DyNbO4 (space group I41/a), interstitial H by HSE (remark: further charges may be stable; 4f levels left out) -> (+/-) charge transition level above the VBM 4.14 eV, (+/-) charge transition level below the CBM 1.32 eV
amorphous hafnium zirconium oxynitride (Hf₀.₅₃Zr₀.₄₇O₁.₃₃₃N₀.₄₄₄) by r2SCAN+rVV10 (remark: a learned potential made the glass) -> vibrational specific heat (harmonic, T = 500 K) 0.376 kJ/(kg K), vibrational specific heat (harmonic, T = 600 K) 0.388 kJ/(kg K)
Be₂SeS (space group I4̄2d), aluminum atom occupying a beryllium lattice site, growth conditions most conducive to defect formation by r2SCAN with HSE06 band edges -> formation energy in the +1 charge state with the Fermi level at the valence band maximum -1.61 eV, formation energy in the -1 charge state with the Fermi level at the valence band maximum 5.63 eV
LaSn₂ (space group Cmmm) by r²SCAN -> phonon free energy at 50 K 16 meV per atom, phonon free energy at 100 K 8 meV per atom, phonon free energy at 200 K -22 meV per atom, phonon free energy at 298 K -65 meV per atom, phonon free energy at 600 K -241 meV per atom, phonon free energy at 1000 K -534 meV per atom
CoGaAl2 (space group Cmcm) by r²SCAN -> plasma frequency 3.07 eV, root-mean-square Fermi velocity 5.29 ×10⁵ m/s, electrical resistivity times electron MFP 31.4 ×10⁻¹⁶ Ω m², minimum plasma frequency 2.77 eV, maximum plasma energy ħω_p 3.25 eV, ρλ product along the best axis 28.3 ×10⁻¹⁶ Ω m²
Ra₂AsPH₂ (space group Pm) by TM -> energy relative to the composition-weighted average of RaAsH and RaPH in their R3m forms 2.577 meV per atom
TaRuPd₂ (100) surface (space group P4/mmm), terminated by half a plane of RuPd, with TaPd beneath by r²SCAN -> scalar surface stress ½ Tr f (positive if tensile) 2.2 N/m
V₂CrPtN (space group P4/mmm) by r2SCAN + spin-orbit coupling -> V orbital moment for magnetization along the c axis -0.012 Bohr magnetons, Cr orbital moment for magnetization along the c axis 0.022 Bohr magnetons, Pt orbital moment for magnetization along the c axis 0.004 Bohr magnetons, orbital moment of V for a-axis magnetisation 0.003 Bohr magnetons, orbital moment of Pt for a-axis magnetisation 0.003 Bohr magnetons